Calculated properties

| Compound | Space group | Method | Result |
|---|---|---|---|
| LaBaGe2 | Cmcm, No. 63 | DFT-r2SCAN | shear modulus 32.1 GPa; Young's modulus 77.2 GPa; Poisson ratio 0.20; density 5.72 g/cm³; hydrostatic bulk modulus 41.8 GPa; universal anisotropy index 0.43 |
| Sn7Li3Te10 | P4/mmm, No. 123 | DFT-r2SCAN | shear modulus 17 GPa; Young's modulus 45 GPa |
| InIrCa3 | Fmmm, No. 69 | DFT-r2SCAN | shear modulus 14.5 GPa; Young's modulus 39.3 GPa; Poisson ratio 0.35; density 5.32 g/cm³; hydrostatic bulk modulus 44.8 GPa; universal anisotropy index 1.6 |
| Tb2MgPd2 | P4/mbm | DFT-r2SCAN | shear modulus 27.1 GPa; Young's modulus 73.3 GPa; Poisson ratio 0.35; density 8.30 g/cm³; hydrostatic bulk modulus 81.3 GPa; universal anisotropy index 0.53 |
| Ba2Sn3Sb6 | Pnma | r2SCAN+rVV10 | shear modulus 22 GPa; Young's modulus 54 GPa |
| Fe2Sc3Ge3 | Cmcm, No. 63 | DFT-r2SCAN | shear modulus 56.1 GPa; Young's modulus 142 GPa; Poisson ratio 0.27; density 5.65 g/cm³; hydrostatic bulk modulus 100 GPa; universal anisotropy index 1.5 |
| Mg5In5Sn2 | C2/m | DFT-r2SCAN | shear modulus 14.2 GPa; Young's modulus 38.7 GPa; Poisson ratio 0.36; density 5.46 g/cm³; hydrostatic bulk modulus 47.2 GPa; universal anisotropy index 0.38 |
| RhTiSr | P4/nmm, No. 129 | DFT-r2SCAN | shear modulus 12.3 GPa; Young's modulus 32.2 GPa; Poisson ratio 0.31; density 5.00 g/cm³; hydrostatic bulk modulus 17.4 GPa; universal anisotropy index 4.7 |
| Fe2MgSbO6 | P1, No. 1 | r2SCAN+U | shear modulus 75.3 GPa; Young's modulus 197 GPa; Poisson ratio 0.31; density 5.43 g/cm³; hydrostatic bulk modulus 173 GPa; universal anisotropy index 0.22 |
| Y2CoCuGe4 | Amm2 | DFT-r2SCAN | shear modulus 42.7 GPa; Young's modulus 113 GPa; Poisson ratio 0.32; density 6.85 g/cm³; hydrostatic bulk modulus 104 GPa; universal anisotropy index 0.29 |
| BiSbTe3 | P2/m, No. 10 | r2SCAN+rVV10 | shear modulus 19 GPa; Young's modulus 47 GPa |
| Co2Al | P-3m1 | DFT-r2SCAN | shear modulus 108 GPa; Young's modulus 269 GPa; Poisson ratio 0.25; density 7.00 g/cm³; hydrostatic bulk modulus 177 GPa; universal anisotropy index 0.81 |
| Fe2SeS | P4mm, No. 99 | r2SCAN+rVV10 | shear modulus 20.6 GPa; Young's modulus 50.5 GPa; Poisson ratio 0.23; density 4.70 g/cm³; hydrostatic bulk modulus 25.5 GPa; universal anisotropy index 2.2 |
| SnPd6Ti | P4/mmm, No. 123 | DFT-r2SCAN | shear modulus 74.6 GPa; Young's modulus 197 GPa; Poisson ratio 0.32; density 10.9 g/cm³; hydrostatic bulk modulus 180 GPa; universal anisotropy index 0.28 |
| V2Ru3In | P4/mmm | DFT-r2SCAN | shear modulus 91.3 GPa; Young's modulus 239 GPa; Poisson ratio 0.31; density 9.95 g/cm³; hydrostatic bulk modulus 207 GPa; universal anisotropy index 0.33 |
| PZT 75/25 | Pm, No. 6 | DFT-r2SCAN | shear modulus 52.3 GPa; Young's modulus 138 GPa; Poisson ratio 0.32; density 7.84 g/cm³; hydrostatic bulk modulus 123 GPa; universal anisotropy index 0.87 |
| BaF3 | R-3m, No. 166 | DFT-r2SCAN | shear modulus 28.2 GPa; Young's modulus 74.5 GPa; Poisson ratio 0.32; density 5.36 g/cm³; hydrostatic bulk modulus 69.3 GPa; universal anisotropy index 3.4 |
| CsThS2F | P21/m | r2SCAN+rVV10 | shear modulus 9.8 GPa; Young's modulus 26.4 GPa; Poisson ratio 0.34; density 4.81 g/cm³; hydrostatic bulk modulus 26.0 GPa; universal anisotropy index 5.2 |
| hexagonal Mn3Ge | P6_3/mmc, No. 194 | DFT-r2SCAN | shear modulus 61 GPa |
| AlZnCuPt | F-43m, No. 216 | DFT-r2SCAN | shear modulus 36.3 GPa; Young's modulus 102 GPa; Poisson ratio 0.40; density 10.7 g/cm³; hydrostatic bulk modulus 169 GPa; universal anisotropy index 14 |
| InCo2Hf2 | P4/mbm, No. 127 | DFT-r2SCAN | shear modulus 69.6 GPa; Young's modulus 177 GPa; Poisson ratio 0.28; density 11.5 g/cm³; hydrostatic bulk modulus 131 GPa; universal anisotropy index 0.31 |
| Mg16GaAl12 | I-43m | DFT-r2SCAN | shear modulus 31 GPa; Young's modulus 78 GPa |
| CuNiCa | Cm, No. 8 | DFT-r2SCAN | shear modulus 32.7 GPa; Young's modulus 86.0 GPa; Poisson ratio 0.32; density 5.29 g/cm³; hydrostatic bulk modulus 76.1 GPa; universal anisotropy index 1.1 |
| PuP2S6 | P4_2/m, No. 84 | r2SCAN+rVV10 | shear modulus 11.9 GPa; Young's modulus 30.6 GPa; Poisson ratio 0.28; density 3.64 g/cm³; hydrostatic bulk modulus 20.8 GPa; universal anisotropy index 2.9 |